Computed values

Formula & Space group & Method & Result \\
\hline
C16H12N2O5Pb & #15 & r2SCAN+rVV10 & hole mass (at 6° from a) 0.94 m_e; hole mass (at 6° from the normal to the ab plane) 6.1 m_e \\
CsZn2HP2O8 & #64 & r2SCAN & hole mass (along a) 4.3 m_e; hole mass (along c) 8.5 m_e; hole mass (along b) 14 m_e \\
KScPuCl6 & #163 & r2SCAN+rVV10 & hole mass (in the ab plane) 23 m_e \\
Na2LiTiCl6 & #1 & r2SCAN+U & hole mass (at 4° from [1−11]) 8.1 m_e; hole mass (along [1−1−1]) 9.6 m_e; hole mass (at 2° from [11−1]) 26 m_e \\
SmZrF7 & #14 & r2SCAN & hole mass (along b) 10 m_e \\
GaGeI3 & #63 & r2SCAN+rVV10 & hole mass (along a) 0.38 m_e; hole mass (along c) 0.44 m_e; hole mass (along b) 0.63 m_e \\
RbSO2Br & #59 & r2SCAN+rVV10 & hole mass (along a) 0.24 m_e; hole mass (along b) 26 m_e; hole mass (along c) 29 m_e \\
Ra3TiS5 & #140 & r2SCAN+rVV10 & hole mass (in the ab plane) 1.2 m_e; hole mass (along c) 0.88 m_e \\
NaRuH2Cl8 & #12 & r2SCAN+rVV10 & hole mass (along b) 1.2 m_e; hole mass (along a) 1.9 m_e; hole mass (along c) 28 m_e \\
NaV2O5 & #31 & r2SCAN+U & hole mass (along a) 3.2 m_e; hole mass (along c) 12 m_e \\
Ca3Si2O6(OH)2·2H2O & Cc & r2SCAN & hole mass (along b) 2.1 m_e; hole mass (at 14° from the normal to the ab plane) 6.2 m_e; hole mass (at 14° from a) 42 m_e \\
PrPmO2S & P3m1 & r2SCAN & hole mass (in the ab plane) 1.0 m_e; hole mass (along c) 3.4 m_e \\
TlSrTiCl6 & #9 & r2SCAN+U+rVV10 & hole mass (along b) 4.5 m_e; hole mass (at 3° from [10−1]) 6.8 m_e; hole mass (at 24° from [101]) 13 m_e \\
Tl3PmSm2S6 & C2/m & r2SCAN+rVV10 & hole mass (normal to the ab plane) 0.22 m_e; hole mass (along b) 0.52 m_e; hole mass (along a) 0.52 m_e \\
Pb(HF2)2 & #70 & r2SCAN & hole mass (along c) 1.4 m_e; hole mass (along a) 3.5 m_e; hole mass (along b) 5.8 m_e \\
Cd(SO2)2(AsF6)2 & #43 & r2SCAN & hole mass (along a) 6.3 m_e; hole mass (along b) 12 m_e; hole mass (along c) 20 m_e \\
CaAgTeF & #129 & r2SCAN & hole mass (in the ab plane) 0.43 m_e \\
Sr3As14 & #14 & r2SCAN+rVV10 & hole mass (at 11° from the normal to the bc plane) 0.73 m_e; hole mass (at 11° from c) 0.92 m_e; hole mass (along b) 1.6 m_e \\
Ag3Cr(PO4)2 & #12 & r2SCAN+U & hole mass (at 4° from [10−1]) 3.2 m_e; hole mass (along b) 7.0 m_e; hole mass (at 4° from [101]) 7.5 m_e \\
AcZnAsO & #129 & r2SCAN & hole mass (in the ab plane) 0.31 m_e; hole mass (along c) 3.6 m_e \\
C6H8AgIN2 & P-1 & r2SCAN+rVV10 & hole mass (along a) 0.53 m_e \\
BaZnIrO5 & C2/c & r2SCAN & hole mass (along b) 2.7 m_e; hole mass (along a) 5.2 m_e; hole mass (normal to the ab plane) 23 m_e \\
Ca2AlWO6 & #14 & r2SCAN+U & hole mass (at 2° from the normal to the ab plane) 3.3 m_e; hole mass (along b) 6.4 m_e; hole mass (at 2° from a) 12 m_e \\
K2Se5 (potassium pentaselenide) & #19 & r2SCAN+rVV10 & hole mass (along a) 1.8 m_e; hole mass (along b) 3.4 m_e; hole mass (along c) 14 m_e \\
IrPTe & #31 & r2SCAN & hole mass (along a) 0.22 m_e; hole mass (along b) 0.24 m_e; hole mass (along c) 0.69 m_e \\
ordered Hf0.25Ti0.75O2 & #2 & r2SCAN & hole mass (at 15° from the normal to the bc plane) 1.1 m_e; hole mass (at 15° from b) 2.4 m_e; hole mass (along c) 4.2 m_e \\
La3NS3 & #62 & r2SCAN & hole mass (along b) 1.5 m_e; hole mass (along a) 2.4 m_e; hole mass (along c) 9.6 m_e \\
CuS2O6F2 (copper(II) fluorosulfate) & #2 & r2SCAN+rVV10 & hole mass (at 2° from b) 3.7 m_e \\
LiAgPa2S6 & #146 & r2SCAN & hole mass (in the ab plane) 2.1 m_e; hole mass (along c) 1.4 m_e \\
YSc2N3 & #71 & r2SCAN & hole mass (along b) 0.32 m_e; hole mass (along a) 0.59 m_e; hole mass (along c) 0.62 m_e \\
NbCl4F & P-1 & r2SCAN+rVV10 & hole mass (at 14° from the normal to the bc plane) 7.3 m_e; hole mass (at 16° from [01−1]) 10 m_e; hole mass (at 19° from [011]) 14 m_e \\
Sc(SH)S & #36 & r2SCAN+rVV10 & hole mass (along a) 0.29 m_e; hole mass (along c) 0.75 m_e; hole mass (along b) 4.5 m_e \\